DFT results

zinc-blende ZnO by PBEsol → cell volume (Z = 4) 94.74 Å³
Tl2S in P-3m1 by HSE06 → unit-cell volume 100.2 Å³, number of formula units Z 1
Hf2CSi in Imm2, no. 44 by WC → unit-cell volume (8 atoms) 114.9 Å³, volume per atom 14.36 Å³
ScMgIn in P-62m by r2SCAN+rVV10 → cell volume 203.4 Å³, number of formula units Z 3